First-principles data

Compound & Symmetry & Method & Result \\
\hline
PdGeTe & F-43m, no. 216 & r²SCAN & cell volume 265.1 Å³; number of atoms in the cell 12 \\
O3-lithium cobalt oxide & - & WC & cell volume (hexagonal axes, 12 atoms) 95.76 Å³ \\
zirconium nickel tin (ZrNiSn) & P6$_3$/mmc, no. 194 & r²SCAN & cell volume 218.2 Å³; number of formula units Z 4 \\
Zr$_2$PdZn$_3$ & Fmmm, no. 69 & r²SCAN & cell volume 800.6 Å³; number of atoms in the cell 48 \\
barium monoferrite (BaFe$_2$O$_4$) & P31m, no. 157 & r²SCAN+U & cell volume 443.5 Å³; number of atoms in the cell 28 \\
Sc$_4$LiCu & Cmmm, no. 65 & PET-OMat-S (machine-learned potential) & cell volume (Z = 2) 245.9 Å³ \\
MgRh$_6$Bi$_4$ & P-6m2, no. 187 & r²SCAN & cell volume 212.3 Å³; number of formula units Z 1 \\
SrCu$_2$O$_2$ & I4$_1$/amd, no. 141 & GGA-PBEsol & cell volume 287.2 Å³; number of atoms in the cell 20 \\
KLaZrTiO$_6$ & F-43m, no. 216 & LAK & cell volume 530.6 Å³; number of atoms in the cell 40; volume per atom 13.27 Å³ \\
beta-magnesium pyrophosphate & C2/m, no. 12 & optB88-vdW+U & cell volume 236.9 Å³; number of atoms in the cell 22; volume per atom 10.77 Å³ \\
ordered ZnSe$_{0.5}$Te$_{0.5}$ & Pmc2$_1$, no. 26 & Stillinger-Weber (force field) & cell volume 205.0 Å³; number of atoms in the cell 8 \\
Fe$_3$Co$_4$Ni$_5$ & Pmm2, no. 25 & GGA-PBEsol & cell volume (Z = 1) 126.8 Å³ \\